Formula & Space group & Functional & Result \\
\hline
Cm2Sb & #139 & r2SCAN+rVV10 & E_hull 0.0 meV per atom; atomization energy per atom 4.55 eV atom⁻¹; electronic DOS g(EF) 0.63 per eV per atom; band value of the electronic specific heat coefficient 1.79 ×10⁻⁴ k_B/K per atom; volumetric mass density 11.65 g/cm³; total magnetization 15.71 μB per formula unit \\
Sm2AlGe6 & #12 & r2SCAN meta-GGA & E_hull 29 meV per atom; electronic DOS g(EF) 0.24 per eV per atom; band value of the electronic specific heat coefficient 5.13 mJ/(mol K²); volumetric mass density 6.80 g/cm³ \\